compound, symmetry, system, functional, remark, result, measured
C4N4S3, No. 60, -, r²SCAN+rVV10, -, "electrons per atom (filled shells, C 2p) 2.6; band centre from the valence band top (filled shells, C 2p) -5.18 eV; electrons per atom (filled shells, N 2p) 3.6; band centre from the valence band top (filled shells, N 2p) -3.34 eV; electrons per atom (filled shells, S 3p) 3.2; band centre from the valence band top (filled shells, S 3p) -4.04 eV", -
film of NiTe2(0001) on CaCO3(0001), -, -, r²SCAN+rVV10 with HSE06 band edges, this method failed a lab check: a barrier's change between two metals on one substrate, electron barrier 4.24 eV; hole barrier 2.89 eV, -
MnAgAuAl, No. 216, -, r2SCAN meta-GGA, -, mean Bader basin volume (Mn) 11.5 Å³; mean Bader basin volume (Ag) 19.1 Å³; mean Bader basin volume (Au) 24.8 Å³; mean Bader basin volume (Al) 8.9 Å³, -
Immm Li2PdO2(001) on Pm-3m BaSnO3(100), -, -, r²SCAN+rVV10, -, work of separation 1.93 J/m²; shortest distance across 1.94 Å; interface dipole -0.161 eV, -
InSn3Se4, P4/mmm, -, r²SCAN+rVV10, -, unscreened plasma energy of free electrons 2.93 eV; least unscreened plasma energy over polarisations 2.10 eV; lowest plasmon 7.13 eV; sunlight absorbed by an opaque piece 44 %; daylight through a 10 nm film 14 %; width of hyperbolic range 0.03 eV, -
SrCl2·2H2O, No. 15, holes, r²SCAN + SOC, -, Seebeck coefficient at 900 K (doping 1e+18 per cm³) 776 μV/K; Seebeck coefficient at 900 K (doping 1e+19 per cm³) 578 μV/K; Seebeck coefficient at 900 K (doping 1e+20 per cm³) 380 μV/K; Seebeck coefficient at 900 K (doping 1e+21 per cm³) 185 μV/K, -
KNdTe2(10-14) grown on KErTe2(10-14), -, -, r²SCAN+rVV10, -, work of separation 0.809 J/m²; shortest distance across 3.10 Å; interface dipole -0.116 eV, -
Mg2TaN3, No. 15, temperature: 300 K, r2SCAN meta-GGA, -, lattice thermal conductivity 22 W/(m K); isotopically pure lattice thermal conductivity 22 W/(m K); lattice thermal conductivity in 100 nm grains 9.0 W/(m K); lattice thermal diffusivity 8.9 mm²/s; isochoric heat capacity 2.43 MJ/(m³ K); heat capacity weighted anharmonic linewidth percent of frequency 1.2, -
Nb2Fe3Al, No. 194, -, r2SCAN meta-GGA, -, largest atomic moment 2.28 μB; magnetisation 0.00 T; size of the spin polarisation at Fermi level 0.00 %; lead of parallel spins over the best other order -31 meV per magnetic atom, -
calcite-type VBO3, R-3c, on the r2SCAN+U structure, r²SCANh, -, theoretical band gap 1.90 eV, -
AuAg4Sn, No. 6, -, AM05, -, density of states within about 0.4 eV of the Fermi level 0.270 states/eV per atom, -
wurtz-stannite Cu2MgSiSe4, -, -, r²SCAN+rVV10, -, density 4.74 g/cm³; energy above competing phases 22 meV/atom; cohesive energy 3.84 eV/atom, "density = 4.676 g/cm³ (orthorhombic, single crystal, calculated from X-ray cell)"